Calculated properties

hybrid DFT (HSE06) gives valence-band holes in trigonal Li₃DySb₂ in P3̄m1 a thermopower S with 1e+18 carriers/cm³ at room temperature of 143 μV/K, a thermopower S with 1e+19 carriers/cm³ at room temperature of 169 μV/K and a thermopower S with 1e+20 carriers/cm³ at room temperature of 48 μV/K.
r2SCAN with spin–orbit coupling predicts that holes in Cs2KRh(CN)6 in P21/c (remark: The holes are so heavy that they may hop rather than move in bands, which the calculation assumes) has a thermopower S with 1e+18 carriers/cm³ at room temperature of 760 μV/K, a thermopower S with 1e+19 carriers/cm³ at room temperature of 561 μV/K, a thermopower S with 1e+20 carriers/cm³ at room temperature of 362 μV/K and a thermopower S with 1e+21 carriers/cm³ at room temperature of 153 μV/K.